hexagonal Ga2SeS in P-6m2, No. 187
functional: rev-vdW-DF2
volume of the conventional unit cell: 189.3 Å³
number of formula units Z: 2